Within r2SCAN + spin-orbit coupling, La3CrIn3Ge2 (space group P-62m) is found to have a magnetocrystalline anisotropy constant of 0.18 MJ/m³ and an E_MCA of 0.25 meV per magnetic atom.
FePt₄CuGa₂ (space group No. 123) was studied in r2SCAN + spin-orbit coupling, where its magnetocrystalline anisotropy constant equals 3.52 MJ/m³, its E_MCA equals 2.5 meV per magnetic atom, its anisotropy field equals 24 T, its hardness parameter κ equals 5.81, its upper limit of the energy product equals 26 kJ/m³ and its spin-only saturation magnetization μ₀M_s equals 0.36 T.
Within r2SCAN + spin-orbit coupling, RbCrCl₃ (space group No. 15) is found to have a magnetocrystalline anisotropy constant of 0.12 MJ/m³ and an E_MCA of 0.10 meV per magnetic atom.
Ni4Pt3 (space group R3) was studied in r2SCAN + spin-orbit coupling, where its magnetocrystalline anisotropy constant equals -0.46 MJ/m³, its E_MCA equals -0.065 meV per magnetic atom and its spin-only saturation magnetization μ₀M_s equals 0.58 T.
Nb₂Cr₂C₃ (space group No. 12) was studied in r2SCAN + spin-orbit coupling, where its magnetocrystalline anisotropy constant equals 0.26 MJ/m³ and its E_MCA equals 0.064 meV per magnetic atom.
VPd3Pt2 (space group Cmmm) was studied in r2SCAN + spin-orbit coupling, where its magnetocrystalline anisotropy constant equals 2.26 MJ/m³, its E_MCA equals 1.2 meV per magnetic atom and its spin-only saturation magnetization μ₀M_s equals 0.18 T.
Within r2SCAN + spin-orbit coupling, CsVBr₃ (space group No. 194) is found to have a magnetocrystalline anisotropy constant of -0.092 MJ/m³ and an E_MCA of -0.089 meV per magnetic atom.
Within r2SCAN + spin-orbit coupling, Mg₂CrF₆ (space group No. 136) is found to have a magnetocrystalline anisotropy constant of 0.19 MJ/m³, an E_MCA of 0.12 meV per magnetic atom, an anisotropy field of 1.0 T, a hardness parameter κ of 1.07, an upper limit of the energy product of 41 kJ/m³ and a spin-only saturation magnetization μ₀M_s of 0.45 T.
MgCo₂Ga₃ (space group No. 63) was studied in r2SCAN + spin-orbit coupling, where its magnetocrystalline anisotropy constant equals 0.076 MJ/m³ and its E_MCA equals 0.022 meV per magnetic atom.
Within r2SCAN + spin-orbit coupling, C₆H₁₂MnN₈O₄ (space group No. 2) is found to have a magnetocrystalline anisotropy constant of 0.034 MJ/m³ and an E_MCA of 0.063 meV per magnetic atom.
Within r2SCAN + spin-orbit coupling, La₃AlVS₇ (space group No. 173) is found to have a magnetocrystalline anisotropy constant of -0.033 MJ/m³ and an E_MCA of -0.056 meV per magnetic atom.
Within r2SCAN + spin-orbit coupling, FePtCu (space group P21/m) is found to have a magnetocrystalline anisotropy constant of 3.37 MJ/m³, an E_MCA of 0.83 meV per magnetic atom, an anisotropy field of 8.4 T, a hardness parameter κ of 2.04, an upper limit of the energy product of 203 kJ/m³ and a spin-only saturation magnetization μ₀M_s of 1.01 T.
Within r2SCAN + spin-orbit coupling, Cs2Mn3S4 (space group Ibam) is found to have a magnetocrystalline anisotropy constant of 0.16 MJ/m³ and an E_MCA of 0.078 meV per magnetic atom.
Within r2SCAN + spin-orbit coupling, MnPd4Au (space group Cmmm) is found to have a magnetocrystalline anisotropy constant of 0.31 MJ/m³ and an E_MCA of 0.18 meV per magnetic atom.
LiMnPO₄ (LMP) (space group No. 63) was studied in r2SCAN + spin-orbit coupling, where its magnetocrystalline anisotropy constant equals 0.040 MJ/m³.
HfNb₃Co₈ (space group No. 160) was studied in r2SCAN + spin-orbit coupling, where its magnetocrystalline anisotropy constant equals -0.38 MJ/m³, its E_MCA equals -0.047 meV per magnetic atom and its spin-only saturation magnetization μ₀M_s equals 0.86 T.
Mo₂Cr₃B₂ (space group No. 12) was studied in r2SCAN + spin-orbit coupling, where its magnetocrystalline anisotropy constant equals 0.30 MJ/m³ and its E_MCA equals 0.048 meV per magnetic atom.
Cu3Au-type Mn₃Rh was studied in r2SCAN + spin-orbit coupling, where its magnetocrystalline anisotropy constant equals 1.42 MJ/m³, its E_MCA equals 0.17 meV per magnetic atom, its anisotropy field equals 4.5 T, its hardness parameter κ equals 1.67, its upper limit of the energy product equals 128 kJ/m³ and its spin-only saturation magnetization μ₀M_s equals 0.80 T.
Within r2SCAN + spin-orbit coupling, CrCo₂Ir (space group No. 38) is found to have a magnetocrystalline anisotropy constant of 3.29 MJ/m³, an E_MCA of 0.34 meV per magnetic atom, an anisotropy field of 39 T, a hardness parameter κ of 9.57, an upper limit of the energy product of 9 kJ/m³ and a spin-only saturation magnetization μ₀M_s of 0.21 T.
Within r2SCAN + spin-orbit coupling, Fe₃RhPd₄ (space group No. 51) is found to have a magnetocrystalline anisotropy constant of 0.39 MJ/m³, an E_MCA of 0.090 meV per magnetic atom, an anisotropy field of 0.79 T, a hardness parameter κ of 0.57, an upper limit of the energy product of 304 kJ/m³ and a spin-only saturation magnetization μ₀M_s of 1.24 T.
FeIn₂AlO₆ (space group No. 146) was studied in r2SCAN + spin-orbit coupling, where its magnetocrystalline anisotropy constant equals 0.044 MJ/m³ and its E_MCA equals 0.030 meV per magnetic atom.
WFe₃ (space group No. 71) was studied in r2SCAN + spin-orbit coupling, where its magnetocrystalline anisotropy constant equals 1.50 MJ/m³, its anisotropy field equals 2.6 T, its hardness parameter κ equals 0.96, its upper limit of the energy product equals 411 kJ/m³ and its spin-only saturation magnetization μ₀M_s equals 1.44 T.
Within r2SCAN + spin-orbit coupling, Fe₂Ge₃ (space group No. 54) is found to have a magnetocrystalline anisotropy constant of 0.091 MJ/m³ and an E_MCA of 0.020 meV per magnetic atom.
Fe2Pd3 (space group Cmcm) was studied in r2SCAN + spin-orbit coupling, where its magnetocrystalline anisotropy constant equals 0.73 MJ/m³, its E_MCA equals 0.16 meV per magnetic atom, its anisotropy field equals 1.5 T, its hardness parameter κ equals 0.78, its upper limit of the energy product equals 302 kJ/m³ and its spin-only saturation magnetization μ₀M_s equals 1.23 T.
Ba2FeNbO6 (space group P-3m1) was studied in r2SCAN + spin-orbit coupling, where its magnetocrystalline anisotropy constant equals -0.031 MJ/m³, its E_MCA equals -0.027 meV per magnetic atom and its spin-only saturation magnetization μ₀M_s equals 0.14 T.
Within r2SCAN + spin-orbit coupling, Fe₂Rh₄ZnAl (space group No. 123) is found to have a magnetocrystalline anisotropy constant of -0.038 MJ/m³, an E_MCA of -0.012 meV per magnetic atom and a spin-only saturation magnetization μ₀M_s of 0.99 T.
Within r2SCAN + spin-orbit coupling, V₃Ir₂Pt (space group No. 74) is found to have a magnetocrystalline anisotropy constant of 1.21 MJ/m³ and an E_MCA of 0.21 meV per magnetic atom.
Within r2SCAN + spin-orbit coupling, WFeB₂ (space group No. 38) is found to have a magnetocrystalline anisotropy constant of 6.77 MJ/m³, an E_MCA of 1.6 meV per magnetic atom, an anisotropy field of 25 T, a hardness parameter κ of 4.22, an upper limit of the energy product of 95 kJ/m³ and a spin-only saturation magnetization μ₀M_s of 0.69 T.
Within r2SCAN + spin-orbit coupling, Ni₂PtAu (space group No. 123) is found to have a magnetocrystalline anisotropy constant of 1.86 MJ/m³, an anisotropy field of 11 T, a hardness parameter κ of 3.65, an upper limit of the energy product of 35 kJ/m³ and a spin-only saturation magnetization μ₀M_s of 0.42 T.
Within r2SCAN + spin-orbit coupling, LiSr₂Fe₂N₃ (space group No. 15) is found to have a magnetocrystalline anisotropy constant of 0.063 MJ/m³ and an E_MCA of 0.024 meV per magnetic atom.
KAg₃Mn(CN)₆ (space group No. 149) was studied in r2SCAN + spin-orbit coupling, where its magnetocrystalline anisotropy constant equals -0.016 MJ/m³ and its E_MCA equals -0.032 meV per magnetic atom.
Within r2SCAN + spin-orbit coupling, SrAgF₆ (space group No. 2) is found to have a magnetocrystalline anisotropy constant of 0.27 MJ/m³ and an E_MCA of 0.17 meV per magnetic atom.